First-principles data

Crystal & Space group & System & Method & Remark & Result \\
\hline
CaGeP$_{2}$ & I$\bar{4}$2d & - & r²SCAN & - & mean Bader charge (Ca) 1.49 e; mean Bader charge (Ge) 0.76 e; mean Bader charge (P) -1.13 e \\
BeCdSe$_{2}$ & Pna2$_{1}$ & $\mathrm{Sb_{Cd}}$ defect & the study of a defect in HSE06 (with r²SCAN's lattice and size correction) & - & defect's donor level by HSE06, below the conduction-band bottom 0.94 eV; defect's acceptor level by HSE06, above the valence-band top 2.03 eV; defect's deepest level by HSE06, from the nearer band edge 0.94 eV \\
monoclinic ZrO$_{2}$ & - & Zr vacancy diffusion, -4 charge state & HSE06 & not checked against measurements & migration barrier (one hop, over the second shortest distance, 3.44 Å) 2.99 eV \\
Rh$_{5}$Mg$_{2}$GeB$_{2}$ & P4/mbm & B vacancy diffusion, path: the easiest & r²SCAN on a learned potential's paths & - & migration barrier 2.34 eV \\
AlAu$_{2}$La$_{2}$ & P4/mbm & - & optB88-vdW & doubtful: it includes the strain energy of another functional's geometry & formation energy -0.73 eV per atom \\
PtSr$_{2}$Se & R$\bar{3}$m & - & GGA-PBEsol & doubtful: two programs disagree under PBEsol & formation energy -1.24 eV per atom \\
Sc2AgZn & Cmcm & - & r²SCAN & - & bulk modulus 85 GPa \\
TaHfAlO$_{6}$ & P4$_{2}$nm & on the lattice of ScHfTaO6 & r²SCAN+D3(BJ)-ATM & - & lowest optical phonon at the zone centre (negative if imaginary) 40.76 cm⁻¹; mean electronic relative permittivity 4.398; long-wavelength refractive index (mean over directions) 2.097; birefringence (extraordinary less ordinary index) 0.131 \\
CdSiAsP & I2$_{1}$2$_{1}$2$_{1}$ & 1 + 1 superlattice & GGA-PBEsol & - & formation energy -0.14 eV per atom \\
YbLiP$_{4}$O$_{12}$ & C2/c & - & HSE06 & - & computed band gap 4.95 eV \\
Rh$_{2}$Zr$_{3}$ & P4/mmm & - & r²SCAN & - & volume 18.7 Å³ per atom \\
LaNi2Ge3 & I4/mmm & - & r²SCAN & - & field gradient Vzz (La) 2.47 ×10²¹ V/m²; field gradient's asymmetry (La) 0.00; quadrupole coupling size (La) 12.3 MHz; highest NQR line (La) 2.64 MHz \\
Tb$_{2}$SmLi$_{3}$S$_{6}$ & C2/m & - & r²SCAN & - & electron mass (along b) 0.44 m_e; electron mass (along a) 0.44 m_e; electron mass (normal to the ab plane) 0.54 m_e \\
ordered Na$_{0.5}$Li$_{0.5}$Te$_{3}$ & P3m1 & - & r²SCAN+rVV10 & - & volume 29.3 Å³ per atom \\
AcPO4 & P21/c & - & r²SCAN & - & hole mass (along b) 3.2 m_e; hole mass (at 7° from the normal to the ab plane) 4.9 m_e; hole mass (at 7° from a) 6.6 m_e \\
B$_{2}$Al$_{4}$P$_{5}$As & P3m1 & - & PET-OMAD-S (machine-learned potential) & - & volume 17.8 Å³ per atom \\
Fe$_{2}$Nb$_{2}$Ta$_{3}$ & I4/mmm & - & r²SCAN & - & interband ε2 (0.5 eV) 107; interband ε2 (0.75 eV) 85; interband ε2 (1 eV) 68; interband ε2 (1.25 eV) 49; interband ε2 (1.5 eV) 34; interband ε2 (2 eV) 30 \\
CaOHI & C2/m & - & r²SCAN+rVV10 & - & elastic constant (C44) 6.7 GPa; elastic constant (C55) 14.0 GPa; elastic constant (C66) 14.5 GPa; elastic constant (C15) 0.6 GPa; elastic constant (C25) 1.7 GPa; elastic constant (C35) 2.0 GPa \\
Co2AgAl3 & P4/mmm & - & r²SCAN & - & log moment slope with log volume 2.53; hydrostatic bulk modulus 141 GPa \\
Mg2Au3Ga2 & C2/m & - & r²SCAN & - & mean Bader basin volume (Mg) 6.4 Å³; mean Bader basin volume (Au) 28.2 Å³; mean Bader basin volume (Ga) 16.6 Å³ \\
Cs3Pb2PaO6 & P-3m1 & - & r²SCAN & - & hole mass (in the ab plane) 2.1 m_e; hole mass (along c) 1.7 m_e \\
Ta3Nb2Mo & P21/m & - & r²SCAN & - & field gradient Vzz (Mo) 1.34 ×10²¹ V/m²; field gradient's asymmetry (Mo) 0.99; quadrupole coupling size (Mo) 0.711 MHz; highest NQR line (Mo) 0.188 MHz \\
Ti2Tl & I4/mmm & - & MACE-MPA-0 (machine-learned potential) & - & lowest optical phonon at the zone centre (negative if imaginary) 127.3 cm⁻¹ \\
PaBaAs$_{2}$ & R$\bar{3}$m & - & HSE06 & - & computed least direct gap 0.47 eV \\